compound, symmetry, method, remark, net magnetic moment [μB per formula unit]
Li2PtSe2, Immm, r2SCAN+rVV10, -, 0.00
KBiO2, C2/c, DFT (r2SCAN), -, 0.00
RbCuO2, Cmcm, r2SCANh, -, 0.00
Lu2Ti2O7, C2/m, hybrid DFT (HSE06), -, 0.00
Sr2CrRuO6, Pmma, r2SCAN+U, -, 0.00
Ba5Mg4Ga4, I4/m, DFT (r2SCAN), -, 1.27
Pb3ZrTi2O12, P2/c, r2SCAN+rVV10, -, 0.00
NdNiSi2, Cmcm, DFT (r2SCAN), 4f moments left out, 0.00
ZrFe6Ga6, Immm, DFT (PBE), -, 10.93
CeEuAl2O6, Fm-3m, DFT (PBE), -, 7.0
BaIrZn3, I4mm, DFT (r2SCAN), -, 0.00
SrCa3Ni, Pnma, DFT (r2SCAN), -, 0.00
LuNi4Ag, F-43m, DFT (r2SCAN), -, 1.35
Hf6Hg5C5, P-3m1, DFT (r2SCAN), -, 0.00
Cs2Rb2BaSrTh2O8, P2, DFT (r2SCAN), -, 0.00
CeNi3Cu2, P6/mmm, DFT (r2SCAN), -, 0.00
LiSrBr3, R3c, DFT (r2SCAN), -, 0.00
K2TiS3, C2/m, DFT (r2SCAN), -, 0.00
RbCeS2, R-3m, DFT (r2SCAN), -, 1.0
Li2MgMn3O8, R-3m, DFT (r2SCAN), other calculations of this phase find no net moment, 9.00
TaCr4Al3, P4/mmm, WC, another spin order may be lower, 8.76
Bi4NiTe3, R3m, r2SCAN+rVV10, -, 0.00
CrO(PO4), P4/n, r2SCAN+U, -, 1.00
Cr3Te, Fm-3m, DFT (LDA), another spin order may be lower, 0.83